Simulation summary

Q: What does r2SCAN+rVV10 give for NiS6F2 in C2/m, #12?
A: The net magnetic moment is 0.0 μB/atom.

Q: What does DFT (r2SCAN) give for LiCa2IrO6 in P21/c, #14?
A: The net magnetic moment is 0.2 μB/atom.

Task: estimate the r2SCAN+U+rVV10 result for LiTiBr4 in P2/m, #10.
Answer: net magnetic moment 0.0 μB/atom

Q: What does DFT (r2SCAN) give for CuAl3PN5 in P21, #4?
A: The net magnetic moment is 0.0 μB/atom.

Q: What does DFT (PBEsol) give for Zr5RuSb3 in P63/mcm, #193?
A: The net magnetic moment is 0.0 μB/atom.

Q: What does r2SCAN+D4 give for Bi2Sb2S3 in R-3m, #166?
A: The net magnetic moment is 0.0 μB/atom.

Task: estimate the DFT (PBEsol) result for Ni2GeO4 in Fd-3m (at 8 GPa).
Answer: net magnetic moment 0.6 μB/atom

Task: estimate the r2SCAN+U+rVV10 result for Cs2NaWCl6 in Fm-3m, #225.
Answer: net magnetic moment 0.0 μB/atom

Q: What does DFT (r2SCAN) give for HfTi5Fe6 in Cmmm?
A: The net magnetic moment is 0.0 μB/atom.

Q: What does DFT (r2SCAN) give for Ti4V in P-1, #2?
A: The net magnetic moment is 0.0 μB/atom.

Q: What does r2SCAN+U+rVV10 give for CsRbV2Cl8 in R-3?
A: The net magnetic moment is 0.3 μB/atom.

Task: estimate the DFT (r2SCAN) result for HfTaPb in P4/nmm, #129.
Answer: net magnetic moment 0.0 μB/atom

Q: What does r2SCAN+U give for Rb3Cu2HgF9 in C2?
A: The net magnetic moment is 0.0 μB/atom.

Q: What does r2SCAN+rVV10 give for NiPdS3 in P21/m?
A: The net magnetic moment is 0.0 μB/atom.

Task: estimate the r2SCAN+rVV10 result for tetradymite-type Sb2Te2Se in R-3m.
Answer: net magnetic moment 0.0 μB/atom

Q: What does DFT (r2SCAN) give for Ti5MnRh6 in P2/m, #10?
A: The net magnetic moment is 0.0 μB/atom.

Task: estimate the r2SCAN+rVV10 result for NiPt3Co4 in C222, #21.
Answer: net magnetic moment 1.2 μB/atom

Q: What does r2SCAN+U+rVV10 give for Cs2RbCrCl6 in Fm-3m, #225?
A: The net magnetic moment is 0.0 μB/atom.

Q: What does DFT (r2SCAN) give for Rh3Pt12Zn in P4/mmm, #123?
A: The net magnetic moment is 0.3 μB/atom.

Q: What does DFT (r2SCAN) give for NbW3 in Fm-3m, #225?
A: The net magnetic moment is 0.0 μB/atom.

Task: estimate the DFT (r2SCAN) result for CrPS in P213, #198.
Answer: net magnetic moment 1.0 μB/atom

Q: What does DFT (PBEsol) give for Eu2CdAsSb in Cmc21, #36?
A: The net magnetic moment is 2.8 μB/atom.

Task: estimate the DFT (r2SCAN) result for V3CoNi12 in P4/mmm, #123.
Answer: net magnetic moment 0.1 μB/atom

Task: estimate the hybrid DFT (HSE06) result for K3Li4Lu7SnO16 in R3m.
Answer: net magnetic moment 0.0 μB/atom